Q: What does DFT-r2SCAN give for Sc8P3OS4 (#166)?
A: The Sc 3d PDOS at E_F (states/eV/Sc atom) is 0.65, the P 3p PDOS at E_F (states/eV/P atom) is 0.059, the O 2p PDOS at E_F (states/eV/O atom) is 0.047 and the S 3p PDOS at E_F (states/eV/S atom) is 0.065.

Q: What does DFT-r2SCAN give for Ba2Rh4Ge5 (#63)?
A: The Ba 5d PDOS at E_F (states/eV/Ba atom) is 0.16, the Rh 4d PDOS at E_F (states/eV/Rh atom) is 0.30, the Ge 4s PDOS at E_F (states/eV/Ge atom) is 0.007 and the Ge 4p PDOS at E_F (states/eV/Ge atom) is 0.18.

Q: What does DFT-r2SCAN give for Ca2Cu3Ga (P63/mmc)?
A: The Ca 3d PDOS at E_F (states/eV/Ca atom) is 0.47, the Cu 3d PDOS at E_F (states/eV/Cu atom) is 0.11, the Ga 4s PDOS at E_F (states/eV/Ga atom) is 0.037 and the Ga 4p PDOS at E_F (states/eV/Ga atom) is 0.72.

Task: estimate the r2SCAN+U result for SrCa7Mn8O21 (#1).
Answer: Sr 4d PDOS at E_F (states/eV/Sr atom) 0.016, Ca 3d PDOS at E_F (states/eV/Ca atom) 0.007, Mn 3d PDOS at E_F (states/eV/Mn atom) 0.22 and O 2p PDOS at E_F (states/eV/O atom) 0.075

Task: estimate the DFT-r2SCAN result for V3Ir2Pt3 (Immm).
Answer: V 3d PDOS at E_F (states/eV/V atom) 1.04, Ir 5d PDOS at E_F (states/eV/Ir atom) 0.33 and Pt 5d PDOS at E_F (states/eV/Pt atom) 0.26

Task: estimate the DFT-r2SCAN result for Ho5Ir2 (#15).
Answer: Ho 5d PDOS at E_F (states/eV/Ho atom) 0.92 and Ir 5d PDOS at E_F (states/eV/Ir atom) 0.19

Task: estimate the DFT-r2SCAN result for C14 FeBe2 (P63/mmc).
Answer: Fe 3d PDOS at E_F (states/eV/Fe atom) 0.47

Q: What does DFT-r2SCAN give for Ta3Ru4Zn (#123)?
A: The Ta 5d PDOS at E_F (states/eV/Ta atom) is 0.53, the Ru 4d PDOS at E_F (states/eV/Ru atom) is 0.48 and the Zn 3d PDOS at E_F (states/eV/Zn atom) is 0.005.

Task: estimate the DFT-r2SCAN result for LaPtCu4 (#187).
Answer: La 5d PDOS at E_F (states/eV/La atom) 0.74, La 4f PDOS at E_F (states/eV/La atom) 0.051, Pt 5d PDOS at E_F (states/eV/Pt atom) 0.21 and Cu 3d PDOS at E_F (states/eV/Cu atom) 0.12

Task: estimate the DFT-r2SCAN result for Sc8IrPd2 (#12).
Answer: Sc 3d PDOS at E_F (states/eV/Sc atom) 0.79, Ir 5d PDOS at E_F (states/eV/Ir atom) 0.093 and Pd 4d PDOS at E_F (states/eV/Pd atom) 0.12

Task: estimate the DFT-r2SCAN result for NiPt2Se4 (Fd-3m).
Answer: Ni 3d PDOS at E_F (states/eV/Ni atom) 0.58, Pt 5d PDOS at E_F (states/eV/Pt atom) 0.13 and Se 4p PDOS at E_F (states/eV/Se atom) 0.18

Task: estimate the DFT-r2SCAN result for YSi3 (#63).
Answer: Y 4d PDOS at E_F (states/eV/Y atom) 0.40 and Si 3p PDOS at E_F (states/eV/Si atom) 0.23

Q: What does DFT-r2SCAN give for CaNi2Pt (#166)?
A: The Ca 3d PDOS at E_F (states/eV/Ca atom) is 0.14, the Ni 3d PDOS at E_F (states/eV/Ni atom) is 0.73 and the Pt 5d PDOS at E_F (states/eV/Pt atom) is 0.31.

Task: estimate the r2SCAN+rVV10 result for CsCePdS3 (#11).
Answer: Ce 5d PDOS at E_F (states/eV/Ce atom) 0.037, Ce 4f PDOS at E_F (states/eV/Ce atom) 0.33, Pd 4d PDOS at E_F (states/eV/Pd atom) 0.47 and S 3p PDOS at E_F (states/eV/S atom) 0.15

Q: What does DFT-r2SCAN give for MnCuAu4 (C2/m)?
A: The Mn 3d PDOS at E_F (states/eV/Mn atom) is 0.34, the Cu 3d PDOS at E_F (states/eV/Cu atom) is 0.15 and the Au 5d PDOS at E_F (states/eV/Au atom) is 0.080.

Task: estimate the DFT-r2SCAN result for MnZn2Ga (#139).
Answer: Mn 3d PDOS at E_F (states/eV/Mn atom) 0.71, Zn 3d PDOS at E_F (states/eV/Zn atom) 0.012, Ga 4s PDOS at E_F (states/eV/Ga atom) 0.064 and Ga 4p PDOS at E_F (states/eV/Ga atom) 0.25

Task: estimate the DFT-r2SCAN result for NbWMo2 (#216).
Answer: Nb 4d PDOS at E_F (states/eV/Nb atom) 0.28, W 5d PDOS at E_F (states/eV/W atom) 0.41 and Mo 4d PDOS at E_F (states/eV/Mo atom) 0.44

Task: estimate the r2SCAN+rVV10 result for Y5Bi4Te (Immm).
Answer: Y 4d PDOS at E_F (states/eV/Y atom) 0.38, Bi 6s PDOS at E_F (states/eV/Bi atom) 0.002, Bi 6p PDOS at E_F (states/eV/Bi atom) 0.074, Te 5s PDOS at E_F (states/eV/Te atom) 0.002 and Te 5p PDOS at E_F (states/eV/Te atom) 0.039

Q: What does DFT-r2SCAN give for PrFe4Sb12 (Im-3)?
A: The Pr 5d PDOS at E_F (states/eV/Pr atom) is 0.33, the Fe 3d PDOS at E_F (states/eV/Fe atom) is 0.46, the Sb 5s PDOS at E_F (states/eV/Sb atom) is 0.012 and the Sb 5p PDOS at E_F (states/eV/Sb atom) is 0.093.

Task: estimate the DFT-r2SCAN result for NdS2 (#129).
Answer: Nd 5d PDOS at E_F (states/eV/Nd atom) 0.026 and S 3p PDOS at E_F (states/eV/S atom) 0.20

Task: estimate the DFT-r2SCAN result for ScCo4Ge2 (#136).
Answer: Sc 3d PDOS at E_F (states/eV/Sc atom) 0.54, Co 3d PDOS at E_F (states/eV/Co atom) 0.80, Ge 4s PDOS at E_F (states/eV/Ge atom) 0.031 and Ge 4p PDOS at E_F (states/eV/Ge atom) 0.29

Task: estimate the DFT-r2SCAN result for cubic GdCu5.
Answer: Gd 5d PDOS at E_F (states/eV/Gd atom) 0.90, Gd 4f PDOS at E_F (states/eV/Gd atom) 0.039 and Cu 3d PDOS at E_F (states/eV/Cu atom) 0.13

Q: What does DFT-r2SCAN give for Sr2MgZn2 (#15)?
A: The Sr 4d PDOS at E_F (states/eV/Sr atom) is 1.06 and the Zn 3d PDOS at E_F (states/eV/Zn atom) is 0.005.

Task: estimate the DFT-r2SCAN result for La2Pd3CuGa4 (#115).
Answer: La 5d PDOS at E_F (states/eV/La atom) 0.99, La 4f PDOS at E_F (states/eV/La atom) 0.094, Pd 4d PDOS at E_F (states/eV/Pd atom) 0.23, Cu 3d PDOS at E_F (states/eV/Cu atom) 0.14, Ga 4s PDOS at E_F (states/eV/Ga atom) 0.053 and Ga 4p PDOS at E_F (states/eV/Ga atom) 0.68

Q: What does DFT-r2SCAN give for Zr4TaFe5 (#123)?
A: The Zr 4d PDOS at E_F (states/eV/Zr atom) is 0.35, the Ta 5d PDOS at E_F (states/eV/Ta atom) is 0.54 and the Fe 3d PDOS at E_F (states/eV/Fe atom) is 0.37.

Task: estimate the DFT-r2SCAN result for Pt3Sn2Bi (#63).
Answer: Pt 5d PDOS at E_F (states/eV/Pt atom) 0.27, Sn 5s PDOS at E_F (states/eV/Sn atom) 0.096, Sn 5p PDOS at E_F (states/eV/Sn atom) 0.34, Bi 6s PDOS at E_F (states/eV/Bi atom) 0.055 and Bi 6p PDOS at E_F (states/eV/Bi atom) 0.39

Q: What does DFT-r2SCAN give for Rh2AgSi (#123)?
A: The Rh 4d PDOS at E_F (states/eV/Rh atom) is 0.66, the Ag 4d PDOS at E_F (states/eV/Ag atom) is 0.092 and the Si 3p PDOS at E_F (states/eV/Si atom) is 0.15.

Q: What does DFT-r2SCAN give for MoCr3Rh4 (#139)?
A: The Mo 4d PDOS at E_F (states/eV/Mo atom) is 0.94, the Cr 3d PDOS at E_F (states/eV/Cr atom) is 0.80 and the Rh 4d PDOS at E_F (states/eV/Rh atom) is 0.51.

Task: estimate the DFT-r2SCAN result for RuPtGaAl (#216).
Answer: Ru 4d PDOS at E_F (states/eV/Ru atom) 0.65, Pt 5d PDOS at E_F (states/eV/Pt atom) 0.27, Ga 4s PDOS at E_F (states/eV/Ga atom) 0.016, Ga 4p PDOS at E_F (states/eV/Ga atom) 0.13 and Al 3p PDOS at E_F (states/eV/Al atom) 0.12

Task: estimate the DFT-r2SCAN result for HfTa2Mn9 (#166).
Answer: Hf 5d PDOS at E_F (states/eV/Hf atom) 0.56, Ta 5d PDOS at E_F (states/eV/Ta atom) 0.79 and Mn 3d PDOS at E_F (states/eV/Mn atom) 0.52

Task: estimate the DFT-r2SCAN result for Hf3Fe2Si3 (#63).
Answer: Hf 5d PDOS at E_F (states/eV/Hf atom) 0.48, Fe 3d PDOS at E_F (states/eV/Fe atom) 0.72 and Si 3p PDOS at E_F (states/eV/Si atom) 0.085

Task: estimate the DFT-r2SCAN result for Sr2ZnGaN (#11).
Answer: Sr 4d PDOS at E_F (states/eV/Sr atom) 0.16, Zn 3d PDOS at E_F (states/eV/Zn atom) 0.015, Ga 4s PDOS at E_F (states/eV/Ga atom) 0.015, Ga 4p PDOS at E_F (states/eV/Ga atom) 0.70 and N 2p PDOS at E_F (states/eV/N atom) 0.17